cobalt palladium oxide CoPdO3 [R-3, No. 148] by r²SCAN+U -> bulk over shear modulus 2.75, longitudinal sound speed 6.47 km/s, transverse sound speed 3.21 km/s, mean sound speed 3.60 km/s, Debye temperature 489 K, minimum lattice thermal conductivity 1.5 W/(m K)
rubidium scandium oxide Rb2Sc4O7 [P-31m, No. 162] by DFT-r2SCAN -> bulk over shear modulus 2.09, longitudinal sound speed 6.61 km/s, transverse sound speed 3.57 km/s, mean sound speed 3.99 km/s, Debye temperature 486 K, minimum lattice thermal conductivity 1.3 W/(m K)
AgSbF6 [Ia-3, No. 206] by DFT-r2SCAN -> bulk over shear modulus 2.84, longitudinal sound speed 3.25 km/s, transverse sound speed 1.59 km/s, mean sound speed 1.79 km/s, Debye temperature 219 K, minimum lattice thermal conductivity 0.61 W/(m K)
strontium platinum oxide SrPt2O4 [P-1, No. 2] by DFT-r2SCAN (remark: metallic, and in good metals electrons carry most of the heat) -> bulk over shear modulus 2.24, longitudinal sound speed 4.58 km/s, transverse sound speed 2.42 km/s, mean sound speed 2.70 km/s, Debye temperature 340 K, minimum lattice thermal conductivity 0.93 W/(m K)
alpha-Hg2MoO4 by r²SCAN+rVV10 -> bulk over shear modulus 3.55, longitudinal sound speed 3.34 km/s, transverse sound speed 1.51 km/s, mean sound speed 1.70 km/s, Debye temperature 201 K, minimum lattice thermal conductivity 0.56 W/(m K)
Zr4C3 [C2/m] by DFT-r2SCAN (remark: metallic, and in good metals electrons carry most of the heat) -> bulk over shear modulus 1.39, longitudinal sound speed 7.35 km/s, transverse sound speed 4.45 km/s, mean sound speed 4.92 km/s, Debye temperature 594 K, minimum lattice thermal conductivity 1.5 W/(m K)
manganese vanadium oxide MnV2O5 [Cmcm, No. 63] by r²SCAN+U -> bulk over shear modulus 2.55, longitudinal sound speed 7.67 km/s, transverse sound speed 3.90 km/s, mean sound speed 4.37 km/s, Debye temperature 577 K, minimum lattice thermal conductivity 1.7 W/(m K)
celsian-type BaAl2Ge2O8 by DFT-r2SCAN -> bulk over shear modulus 2.55, longitudinal sound speed 5.58 km/s, transverse sound speed 2.83 km/s, mean sound speed 3.17 km/s, Debye temperature 381 K, minimum lattice thermal conductivity 1.0 W/(m K)